First-principles data

## TcTi (#221)
DFT-r2SCAN results
vibrational entropy (50 K): 2.6 J/(mol K)
vibrational entropy (100 K): 13.8 J/(mol K)
vibrational entropy (200 K): 37.8 J/(mol K)
vibrational entropy (298 K): 55.2 J/(mol K)
vibrational entropy (600 K): 88.6 J/(mol K)
vibrational entropy (1000 K): 113.8 J/(mol K)

## Ag2AuSn4 (C2/m)
DFT-r2SCAN results
energy above hull: 71 meV/atom
cohesive energy: 3.14 eV/atom
states at Fermi level: 0.36 per eV per atom
unenhanced Sommerfeld coefficient: 5.88 mJ/(mol K²)
density: 8.98 g/cm³
formation energy with spin-orbit coupling: 0.028 eV/atom

## Y$_{6}$BS$_{5}$ (#12)
DFT-r2SCAN results
energy above hull: 0.0 meV/atom
cohesive energy: 5.86 eV/atom
states at Fermi level: 0.32 per eV per atom
unenhanced Sommerfeld coefficient: 9.1 mJ/(mol K²)
density: 4.63 g/cm³

## Nb$_{2}$Zr$_{2}$CN (#10)
PBEsol+DMFT results
electronic heat capacity coefficient γ: 5.388 mJ/(mol K²)

## Ag3SbTe4 (Pmn21)
r2SCAN+rVV10 results
vibrational entropy (50 K): 100.8 J/(mol K)
vibrational entropy (100 K): 198.4 J/(mol K)
vibrational entropy (200 K): 323.2 J/(mol K)
vibrational entropy (298 K): 400.0 J/(mol K)
vibrational entropy (600 K): 537.6 J/(mol K)
vibrational entropy (1000 K): 639.2 J/(mol K)

## Hg$_{3}$Se$_{2}$Cl$_{2}$ (#199)
r2SCAN+rVV10 results
vibrational entropy (50 K): 78.4 J/(mol K)
vibrational entropy (100 K): 158.2 J/(mol K)
vibrational entropy (200 K): 263.9 J/(mol K)
vibrational entropy (298 K): 330.4 J/(mol K)
vibrational entropy (600 K): 450.8 J/(mol K)
vibrational entropy (1000 K): 539.7 J/(mol K)

## Al$_{5}$Co$_{4}$Cr (#123)
DFT-r2SCAN results
energy above hull: 23 meV/atom
cohesive energy: 4.49 eV/atom
states at Fermi level: 0.25 per eV per atom
unenhanced Sommerfeld coefficient: 5.9 mJ/(mol K²)
density: 5.82 g/cm³

## BiAg$_{2}$F$_{6}$ (#31)
DFT-r2SCAN results
energy above hull: 31 meV/atom
cohesive energy: 3.32 eV/atom
states at Fermi level: 0.24 per eV per atom
unenhanced Sommerfeld coefficient: 5.04 mJ/(mol K²)
density: 6.55 g/cm³
formation energy with spin-orbit coupling: -1.773 eV/atom

## C$_{2}$H$_{5}$CdN$_{3}$O$_{5}$S (#2)
r2SCAN+rVV10 results
vibrational entropy (50 K): 31 J/(mol K)
vibrational entropy (100 K): 83 J/(mol K)
vibrational entropy (200 K): 173 J/(mol K)
vibrational entropy (298 K): 245 J/(mol K)
vibrational entropy (600 K): 422 J/(mol K)
vibrational entropy (1000 K): 588 J/(mol K)

## Ti10CrBi4Sb (I422)
DFT-r2SCAN results
energy above hull: 49 meV/atom
cohesive energy: 4.12 eV/atom
states at Fermi level: 0.79 per eV per atom
unenhanced Sommerfeld coefficient: 29.8 mJ/(mol K²)
density: 8.10 g/cm³
formation energy with spin-orbit coupling: -0.218 eV/atom

## ZnCeGe (#194)
DFT-r2SCAN results
energy above hull: 0.0 meV/atom
cohesive energy: 3.85 eV/atom
states at Fermi level: 0.28 per eV per atom
unenhanced Sommerfeld coefficient: 1.95 mJ/(mol K²)
density: 6.91 g/cm³

## MnKP (#129)
DFT-r2SCAN results
vibrational entropy (50 K): 7.8 J/(mol K)
vibrational entropy (100 K): 30.0 J/(mol K)
vibrational entropy (200 K): 68.7 J/(mol K)
vibrational entropy (298 K): 95.7 J/(mol K)
vibrational entropy (600 K): 146.1 J/(mol K)
vibrational entropy (1000 K): 183.9 J/(mol K)